Computed values

At2Ge (space group R-3m) was studied in r2SCAN+rVV10, where its energy above hull (E_hull) equals 0.0 meV per atom, its density ρ equals 7.17 g/cm³ and its ΔEf with SOC equals -0.083 eV/atom.

Ca2Nd2NiMnO8 (space group Cmme) was studied in r2SCAN, where its formation energy per atom equals -2.9 eV/atom.

CoC2O4·4H2O (space group P-1) was studied in r2SCAN+U+rVV10, where its formation energy per atom equals -1.2 eV/atom.

Br2CsFSn (space group P21/m) (at 6 GPa) was studied in PBEsol+D3(BJ), where its lowest zone-centre optic mode frequency (negative when imaginary) equals 48.48 1/cm.

A vacant Sc site in pyrochlore-type scandium pyrosilicate (in the growth that favours it most) was studied in r2SCAN with HSE06 band edges, where its charge-state +1 formation energy (EF at the VB maximum) equals 5.50 eV, its charge-state -2 formation energy (EF at the VB maximum) equals 6.83 eV and its charge-state -3 formation energy (EF at the VB maximum) equals 8.40 eV.

Y2C electride (space group R-3m) was studied in rSCAN, where its DOS near EF (about ±0.2 eV) equals 0.783 states/eV per atom and its Fermi velocity averaged over the Fermi surface equals 2.221 10⁵ m/s.

the Mg-Ag-Zn compound MgAg9Zn2 (space group P4/mmm) was studied in r2SCAN, where its Re(ε) at 633 nm equals -16 and its imaginary permittivity ε″ at 633 nm equals 2.8.

Within r2SCAN, AgK3O2Rb2Te (space group Pmm2) is found to have a formation energy per atom of -1.1 eV/atom.

Within r2SCAN, C2Sc3Te2Zr (space group P3m1) is found to have a hyperbolic bandwidth of 0.25 eV and an absorptive part ε2 of the interband dielectric function averaged from 800 to 2500 nm of 8.3.

Within r2SCAN+U, Na2FeRuO6 (space group P21/c) is found to have a number of electrons in occupied 3d states per Fe atom of 5.7, an occupied Fe 3d band center relative to the Fermi level of -5.81 eV, a number of electrons in occupied 4d states per Ru atom of 5.3, an occupied Ru 4d band center relative to the Fermi level of -5.56 eV, a number of electrons in occupied 2p states per O atom of 4.9 and an occupied O 2p band center relative to the Fermi level of -2.91 eV.

Within PBEsol+DMFT, D022 Pt3V (-1.5% biaxial strain in the (100) plane) is found to have a long-time d-shell moment in the paramagnet (maximum over sites) of 0.619 μB, a maximum equal-time d-shell moment of 1.958 μB and a quasiparticle mass renormalization of 1.360.

A (101) slab of Y-Cu-Bi compound Y12Cu5Bi (space group Immm) was studied in r2SCAN, where its surface energy equals 1.0 J/m².